Computed values

[PET-MAD-S 1.6+D3(BJ) (machine-learned potential)] Ag₂CdGeSe₂Te₂ (space group P1): volume of the conventional unit cell = 228.7 Å³, number of formula units Z = 1
[r2SCAN+D3(BJ)] ZrSe2 (space group P63/mmc): unit cell volume = 153.6 Å³, number of atoms in the cell = 6
[r2SCAN-L] In4N2PAs (space group P3m1): unit-cell volume (Z = 1) = 168.5 Å³, volume per atom = 21.06 Å³
[r²SCAN] Mg₁₁Ni₄Cd₉ (space group Cmmm): unit cell volume = 890.4 Å³, number of formula units Z = 2